r2SCAN run on rhombohedral BaLiZnAl (R3m) finished: unit cell volume (hexagonal axes) = 314.5 Å³, number of formula units Z = 3
r2SCAN run on Ca2BiBr (I41/amd) finished: volume of the conventional unit cell = 520.2 Å³, number of atoms in the cell = 16
r2SCAN run on orthorhombic C₂Sn₅Pb (Pmm2) finished: cell volume V = 205.9 Å³, number of atoms in the cell = 8
r2SCAN run on Ti2ReC3 (P63/mmc) finished: unit cell volume = 119.8 Å³, number of formula units Z = 2
r2SCAN run on monoclinic Pb₂GeSiSe₈ (C2/m) finished: unit cell volume = 621.3 Å³, number of atoms in the cell = 24, volume per atom = 25.89 Å³
PBE run on tetragonal Ba₃MnTe₄Br (I4/mcm) finished: cell volume (36 atoms) = 1309 Å³, volume per atom = 36.37 Å³
PET-MAD-S 1.6+D3(BJ) (machine-learned potential) run on AlGaSb2 (P-4m2) finished: volume of the unit cell = 115.1 Å³, number of formula units Z = 1
r²SCAN+rVV10 run on rhombohedral CdSnCl₆ (R3̄) finished: unit-cell volume (hexagonal axes) = 583.7 Å³, number of atoms in the cell = 24
CHGNet 0.3.0 (machine-learned potential) run on tetragonal Sr₂VMnO₆ (P4/mmm) finished: unit-cell volume = 119.4 Å³, number of atoms in the cell = 10
MACE-MPA-0 (machine-learned potential) run on rhombohedral Ag₄Cu (R3̄m) finished: volume of the conventional unit cell (hexagonal axes) = 254.0 Å³, number of atoms in the cell = 15, volume per atom = 16.93 Å³
HISS run on orthorhombic Pb₂SnSSe₂ (Imm2) finished: volume of the conventional unit cell (Z = 2) = 333.4 Å³
PBEsol run on tetragonal RbLiWO₄ (I4̄) finished: conventional cell volume = 259.9 Å³, number of atoms in the cell = 14
r2SCAN run on orthorhombic UNpFeB₆ (Pbam) finished: unit cell volume (36 atoms) = 372.6 Å³
r2SCAN run on tetragonal MgIn₂Se₄ (I4̄2m) finished: conventional cell volume (Z = 2) = 402.2 Å³
MACE-MPA-0 (machine-learned potential) run on rhombohedral InGaP₂ (R3̄m) finished: unit cell volume (hexagonal axes) = 225.9 Å³, number of formula units Z = 3
r2SCAN run on tetragonal InMo₄O₆ (P4/mbm) finished: conventional cell volume (Z = 2) = 268.6 Å³